Simulation summary

| formula | space group | functional | electron effective mass [m_e] |
|---|---|---|---|
| BaRaTe6 | P-4, No. 81 | r²SCAN | 0.72 |